{"compound": "Sr2P7Cl", "space_group": "C2/c", "method": "r2SCAN+rVV10", "valence-band separation E_v1 − E_v2 [eV]": 0.00}